Formula, Space group, Case, Theory, Remark, Result
Ge1 K1 N1 O1, Pca21, conduction electrons, HSE06 with spin–orbit coupling, -, Seebeck coefficient at 600 K and a carrier concentration of 1e+18 cm⁻³ -455 μV/K; Seebeck coefficient at 600 K and a carrier concentration of 1e+19 cm⁻³ -261 μV/K; Seebeck coefficient at 600 K and a carrier concentration of 1e+20 cm⁻³ -99 μV/K
Ca3Cu2Ga4, C2/m, -, DFT (r2SCAN), -, n(Cu 3d) per atom summed over filled states 9.7; DOS-weighted average of E − EF over occupied Cu 3d states -3.15 eV; n(Ga 4s) per atom summed over filled states 1.4; DOS-weighted average of E − EF over occupied Ga 4s states -6.14 eV; n(Ga 4p) per atom summed over filled states 2.8; DOS-weighted average of E − EF over occupied Ga 4p states -2.04 eV
Tb2Cr2C3 (terbium chromium carbide), C2/m, -, DFT (r2SCAN), -, avg. Bader charge (Tb) 1.60 e; avg. Bader charge (Cr) 0.98 e; avg. Bader charge (C) -1.72 e
Ta2V4Ga3C3 (tantalum vanadium gallium carbide), C2/c, -, DFT (r2SCAN), -, N(EF) 0.55 per eV per atom
NaAgFeBr4 (sodium silver iron bromide), P2/m, -, optB88-vdW, -, "near-Fermi-level density of states (DOS, window half-width ≈ 0.4 eV) 0.423 states/eV per atom; spin polarization ratio near the Fermi energy -99.97 %; maximum atom-resolved spin moment 3.516 Bohr magnetons; mixing energy relative to Ag2FeBr4 and Na2FeBr4 in the Cmmm structure 8.736 meV atom⁻¹"
EuSi6, Cmcm, "(001) surface, ending in half a plane of Eu over Si", DFT (r2SCAN), -, mean in-plane tensile surface stress 2.7 N/m
Sc3Ir intermetallic, Pnma, -, DFT (r2SCAN), -, average interband ε₂ between 800 and 2500 nm 33
Rb2LiVF6, Fm-3m, -, hybrid DFT (HSE06), -, magnitude of the largest V magnetic moment within atomic spheres 1.55 Bohr magnetons
AgZnVO4 (silver zinc vanadium oxide), I-4, Zn vacancy, r2SCAN with HSE06 band edges, further charges may be stable, zero-phonon transition energy for electron capture by the q = -1 defect 1.73 eV; Franck–Condon relaxation energy on electron trapping by the -1 charge state 0.71 eV; mean phonon energy of the q → q − 1 electron-capture transition with q = -1 64 meV; classical nonradiative multiphonon (NMP) barrier for electron capture in charge state -1 0.37 eV; PL band maximum ħω_max for radiative capture of a CBM electron in charge state -1 1.02 eV; emission FWHM at 300 K for electron capture in charge state -1 0.54 eV
Sc2PbTiO6, R3, +3.6% biaxial strain in the (0001) plane, SOGGA, -, calculated Eg 2.31 eV
BaZnOSe, Cmcm, -, GW (G0W0@r2SCAN), -, calculated Eg 3.54 eV
Rb3In2I5, C2/m, -, DFT-PBEsol, -, electron effective mass 0.62 m₀
CsTiBr4 (cesium titanium bromide), C2/c, -, r2SCAN+U+rVV10, -, electric field gradient Vzz at Cs -4.20 ×10²¹ V/m²; quadrupole asymmetry parameter for cesium 0.97; Cs quadrupolar coupling magnitude 0.348 MHz; highest pure quadrupole resonance frequency of cesium 0.067 MHz; electric field gradient Vzz at Ti 3.15 ×10²¹ V/m²; quadrupole asymmetry parameter for titanium 0.24
ErSb(100)/NiO(100) interface, -, -, r2SCAN+rVV10, this method failed a lab check: work of separation, work per unit area to separate the interface into two free surfaces 1.30 J/m²
MgMn2F6 (magnesium manganese fluoride), R-3, -, r2SCAN+U, -, energy above the convex hull 99 meV atom⁻¹; calculated density 3.05 g/cc
C2 S1 Sc4 Si1, P-6m2, -, DFT (r2SCAN), -, electric field gradient Vzz at Si -11.1 ×10²¹ V/m²; quadrupole asymmetry parameter for silicon 0.00; electric field gradient Vzz at C 0.39 ×10²¹ V/m²; quadrupole asymmetry parameter for carbon 0.00; electric field gradient Vzz at S 2.62 ×10²¹ V/m²; quadrupole asymmetry parameter for sulfur 0.00
Zn2Ti3O8 (zinc titanium oxide), P-4, -, DFT (r2SCAN), -, shear modulus 17 GPa; Young's modulus of elasticity 46 GPa
Tl2PbS2 (thallium lead sulfide), P-3m1, -, r2SCAN+rVV10, -, highest pure quadrupole resonance frequency of sulfur 0.507 MHz
Ba2Pt2Sn intermetallic, Immm, -, DFT (r2SCAN), -, shortest Pt–Sn distance 2.79 Å; shortest Ba–Pt distance 3.37 Å
IrAu8 intermetallic, I4/mmm, -, DFT (r2SCAN), -, unscreened Drude plasma energy 5.71 eV; lowest plasmon excitation energy 23.66 eV; quasi-static Q_LSPR (−ε1/ε2) at 633 nm 0.79; solar-weighted absorptance of an optically thick sample 32 %; fraction of daylight transmitted by a 10-nm-thick film 27 %; hyperbolic spectral bandwidth Δ(ħω) 0.00 eV
FeCo5Ge3 (iron cobalt germanide), P63/mcm, (10-10) surface, DFT (r2SCAN), "on the first side of (10−10), next to Co", "r2SCAN activation energy for CH4 dissociation from the gas phase 1.061 eV; energy of dissociatively adsorbed CH4 with adjacent fragments, using the r²SCAN functional 0.70 eV; DFT-r2SCAN transition-state energy for bond cleavage in CH4 1.06 eV"
NbNiTe5 (niobium nickel telluride), Cmcm, -, r2SCAN+rVV10, -, n(Te 5p) per atom summed over filled states 4.1; DOS-weighted average of E − EF over occupied Te 5p states -3.13 eV
Ta3PtN (tantalum platinum nitride), Pmmm, -, r2SCAN+SOC, -, atomic volume 14.7 Å3/atom
MgCdPt2O6 (magnesium cadmium platinum oxide), R3, -, MACE-MPA-0+D3(BJ) (machine-learned potential), -, Hill-averaged shear modulus GH 56.79 GPa; Hill-averaged Young's modulus 153.9 GPa; elastic modulus C11 272.8 GPa; elastic modulus C12 161.2 GPa; elastic modulus C13 140.6 GPa; elastic modulus C33 196.4 GPa
amorphous 50.4Al2O3-37.4MgO-12.2Na2O (mol%), -, -, r2SCAN+rVV10, a learned potential made the glass, mass density (ρ) 2.815 g/cc; Young's modulus of elasticity 110.770 GPa; ⟨CN_cation⟩ 4.555; average bond length 1.970 Å; energy of formation from the elements -3.030 eV per atom
Hf2 S4 Se1 Ta2 Te3, -, 2D sheet, DFT-PBEsol, -, "near-Fermi-level density of states (DOS, window half-width ≈ 0.4 eV) 0.412 states/eV per atom; ΔE_mix vs. isostructural 2D HfTaS2Se2 and 2D HfTaS2Te2 1.710 meV atom⁻¹"
LuRu3B2 (lutetium ruthenium boride), P6/mmm, -, PBEsol+DMFT, -, largest lasting magnetic moment of any d shell in the paramagnetic regime 0.112 Bohr magnetons; max. d-shell μ_inst 1.508 Bohr magnetons; QP mass enhancement 1.180
BiInF6 (bismuth indium fluoride), R-3, conduction electrons, HSE06 with spin–orbit coupling, -, peak τ-scaled power factor σS²/τ at 300 K 16 ×10¹⁰ W/(m K² s); peak τ-scaled power factor σS²/τ at 600 K 33 ×10¹⁰ W/(m K² s); peak τ-scaled power factor σS²/τ at 900 K 38 ×10¹⁰ W/(m K² s)
CaFe2Ga2C, P4/mmm, -, hybrid DFT (HSE06), -, calculated Eg 0.00 eV
YAgS2 (yttrium silver sulfide), P-421m, -, r2SCAN+SOC, -, direction-averaged hole mass mh (harmonic mean) 0.676 m₀
thiospinel CoRh2S4, -, -, DFT (r2SCAN), -, Pugh's ductility index (B/G) 2.04; longitudinal sound velocity 5.63 km/s; transverse acoustic velocity 3.06 km/s; Debye-averaged speed of sound 3.42 km/s; θ_Debye 396 K; lower limit of lattice thermal conductivity 0.99 W/(m·K)
Sr3AlAs3, Cmce, "Al vacancy, in the growth that favours it most", r2SCAN+rVV10 with HSE06 band edges, further charges may be stable, E_form (EF at midgap) 1.37 eV